Computed values

## AuCuIn (P3m1, No. 156)
DFT (PBE) results
unit cell volume: 54.16 Å³
number of formula units Z: 1

## C8H10Cl2MnN4O2 (C2/c, No. 15)
r2SCAN+rVV10 results
cell volume: 1144 Å³
number of atoms in the cell: 108

## γ′-TaCo3
DFT (r2SCAN) results
unit-cell volume (Z = 1): 47.28 Å³

## ZnTl2Se4 (I-42m, No. 121)
DFT (LDA) results
cell volume (Z = 2): 375.6 Å³

## AlCoRhNi (Pmmm, No. 47)
HISS results
remark: doubtful: it relaxed to a cell whose proportions differ from the given one's by over 8%
cell volume V (Z = 1): 51.07 Å³
volume per atom: 12.77 Å³

## Ti2PdAg (P4/mmm, No. 123)
MACE-MPA-0 (machine-learned potential) results
conventional cell volume: 65.50 Å³
number of atoms in the cell: 4
volume per atom: 16.38 Å³

## TlIF4 (I4/mcm)
DFT (r2SCAN) results
volume of the unit cell: 499.2 Å³
number of formula units Z: 4

## Li2Cu2O3 (P-1, No. 2)
r2SCAN+U results
cell volume (70 atoms): 684.6 Å³

## Sc2C3N6 (C2/m, No. 12)
DFT (r2SCAN) results
unit cell volume (22 atoms): 241.7 Å³

## Pd5CuAu6 (Immm, No. 71)
DFT (r2SCAN) results
unit-cell volume (24 atoms): 382.1 Å³
volume per atom: 15.92 Å³

## Nb2GeO6 (C2/c, No. 15)
DFT (PBEsol) results
unit cell volume: 451.1 Å³
number of formula units Z: 4

## Ba3ZnTaNbO9 (P3m1, No. 156)
DFT (PBEsol) results
volume of the conventional unit cell (Z = 1): 203.0 Å³
volume per atom: 13.53 Å³

## Pd2Ga (I4/mcm, No. 140)
mBEEF results
unit cell volume: 177.9 Å³
number of formula units Z: 4
volume per atom: 14.83 Å³

## Mg3HgSe2Te2 (Amm2, No. 38)
DFT (r2SCAN) results
cell volume V: 486.5 Å³
number of formula units Z: 2

## orthorhombic calcium stannate
r2SCAN+D3(BJ) results
unit cell volume: 245.1 Å³
number of formula units Z: 4

## Cu4Ga3Sn3 (P3m1)
DFT (r2SCAN) results
volume of the conventional unit cell (Z = 1): 179.2 Å³

## ZnCdSn2O6 (R3)
DFT (PBEsol) results
unit cell volume (hexagonal axes): 358.4 Å³
number of formula units Z: 3

## beta-sodium disulfide (P6_3/mmc, No. 194)
hybrid DFT (HSE06) results
unit cell volume (8 atoms): 177.7 Å³

## Sr2NiGe2 (C2/m, No. 12)
DFT (PBEsol) results
volume of the conventional unit cell: 467.6 Å³
number of atoms in the cell: 20
volume per atom: 23.38 Å³

## BaPdSi3 (I4mm, No. 107)
DFT (PBEsol) results
unit cell volume (Z = 2): 192.6 Å³
volume per atom: 19.26 Å³

## LiBiSiO5 (Cc, No. 9)
DFT (r2SCAN) results
cell volume V (32 atoms): 407.7 Å³

## Ba2PbIrO6 (C2/m, No. 12)
DFT (r2SCAN) results
unit cell volume: 318.4 Å³
number of formula units Z: 2

## Bi2O2BrI (P4mm)
DFT (LDA) results
unit cell volume: 129.3 Å³
number of atoms in the cell: 6
volume per atom: 21.56 Å³

## C11b Ti2Pd
HSE03 results
cell volume (6 atoms): 95.37 Å³
volume per atom: 15.89 Å³

## CuPt-ordered In2PAs (R3m, No. 160)
DFT (PBEsol) results
volume of the conventional unit cell (hexagonal axes): 321.1 Å³
number of formula units Z: 3

## YSCl (Pmmn, No. 59)
r2SCAN+D3(BJ) results
volume of the conventional unit cell: 159.3 Å³
number of atoms in the cell: 6

## Pb2TiNbO6 (P4/mmm, No. 123)
SevenNet-l3i5 (machine-learned potential) results
unit cell volume (10 atoms): 132.4 Å³

## BaSrZr2O6 (P4/mmm)
DFT (PBEsol) results
unit-cell volume: 144.0 Å³
number of atoms in the cell: 10

## TaGa (P2_1/m, No. 11)
SevenNet-0 (machine-learned potential) results
remark: doubtful: it relaxed to a cell whose proportions differ from the given one's by over 8%
cell volume V (Z = 2): 65.27 Å³

## Th2Ga2Te (R-3m, No. 166)
r2SCAN+rVV10 results
unit cell volume (hexagonal axes, Z = 3): 387.8 Å³

## InScSi2O7 (C2)
DFT (PBEsol) results
volume of the unit cell (22 atoms): 259.5 Å³
volume per atom: 11.80 Å³

## dolomite-type BaB2SnO6
DFT (PBEsol) results
unit-cell volume (hexagonal axes): 385.2 Å³
number of formula units Z: 3